DFT results

With PET-OMat-S (machine-learned potential), we obtain for NaAlS2 [No. 5] a lowest Γ-point phonon frequency excluding acoustic modes (imaginary reported as negative) of 26.01 cm-1.

With r2SCAN, we obtain for MnGa2Se2S2 [No. 1] (at T = 300 K) a frequency ω at which the normalized cumulative κL of 100 nm grains reaches 50% of 50 cm-1 and a frequency ω at which the normalized cumulative κL of 100 nm grains reaches 90% of 90 cm-1.

With LDA, we obtain for hexagonal P4O10 [R3c] a heat of formation of -2.23 eV atom⁻¹. As measured, it has a formation enthalpy of -713.2 kcal/mol (hexagonal (H form), 298 K).

Calculations on RbMnSb [P4/nmm] with r2SCAN+rVV10 yield a normalized volume derivative of the magnetic moment, (V/M)(dM/dV) of 0.15 and a K of 25.1 GPa.

With r2SCAN, we obtain for Ti5Al2C3 [R-3m] a surface energy γ of the lowest-energy face in its most stable termination of 1.84 J m-2 and an electron work function for the energetically most favorable surface orientation and termination of 4.25 eV.

Calculations on N3SO2F [Cc] (at 1 GPa) with PET-OMAD-S+D3(BJ) (machine-learned potential) yield a volume per atom of 13.1 Å³/atom.

With r2SCAN, we obtain for Nb3VMo4 [No. 47] a Re εr at 633 nm wavelength of -2.2 and an Im(ε) at 633 nm of 23.

With r2SCAN+rVV10, we obtain for TiTe2 [R3m] a density of 6.00 g/cm³, an E_coh per atom of 4.00 eV atom⁻¹ and a DOS at EF of 0.351 per eV per atom. As measured, TiTe2 (CdI2 type, P-3m1) has a density of 6.26 g/cm³ (X-ray diffraction). As measured, TiTe2 (P-3m1) has a cohesive energy of 3.84 eV per atom (heats of formation).

With r2SCAN, we obtain for CrCo2Rh [No. 119] a Cr 3d electron count per atom (filled states) of 5.0, a centroid of the occupied Cr 3d PDOS (EF = 0) of -2.47 eV, a Co 3d electron count per atom (filled states) of 7.7, a centroid of the occupied Co 3d PDOS (EF = 0) of -2.70 eV, a Rh 4d electron count per atom (filled states) of 8.3 and a centroid of the occupied Rh 4d PDOS (EF = 0) of -3.30 eV.

With r2SCAN+rVV10, we obtain for LiMn2ZrSe6 [No. 164] a g(EF) of 0.22 per eV per atom.

With r2SCAN+rVV10, we obtain for Ba2Au4InBi3 [No. 115] an average QTAIM atomic volume of Ba of 28.2 Å^3, an average QTAIM atomic volume of Au of 28.0 Å^3, an average QTAIM atomic volume of In of 24.4 Å^3 and an average QTAIM atomic volume of Bi of 28.5 Å^3.

With PBE+U, we obtain for BaFe12O19 [P63/mmc] a heat of formation of -1.76 eV atom⁻¹.

With r2SCAN+rVV10 with HSE06 band edges, we obtain for fluorine on the selenium site in Sn2TeSe6 [No. 12] (site multiplicity 4, Wyckoff letter i, coordinates 0.17, 0, 0.09) (remark: further charges may be stable) a donor level (1+/0) above Ev of 0.58 eV and a donor level (1+/0) below Ec of 0.01 eV.

With LDA, we obtain for Pb4Si3C [P3m1] a lowest Γ-point phonon frequency excluding acoustic modes (imaginary reported as negative) of 31.36 cm-1.

Calculations on RuNbO4 [No. 65] with r2SCAN yield a bulk modulus B0 of 246 GPa.

Calculations on Cu3CdMnSbO6 [No. 5] with r2SCAN+U yield a modulus of elasticity in shear of 35 GPa and an E-modulus of 97 GPa.